First-principles data

Nb2C (space group Pnma) was studied in PET-MAD-S 1.6 (machine-learned potential), where its unit cell volume (12 atoms) equals 169.4 Å³. Within SevenNet-0 (machine-learned potential), tetragonal PbZrSr2O6 (space group P4/mmm, no. 123) is found to have a unit cell volume of 152.2 Å³, a number of atoms in the cell of 10 and a volume per atom of 15.22 Å³. Ta2NbWGe2Si6 (space group I4mm) was studied in DFT-PBEsol, where its unit cell volume equals 348.4 Å³ and its number of formula units Z equals 2. tetragonal Hf3SrBa2O9 (space group P4/mmm, no. 123) was studied in DFT-PBEsol, where its unit cell volume (15 atoms) equals 213.3 Å³.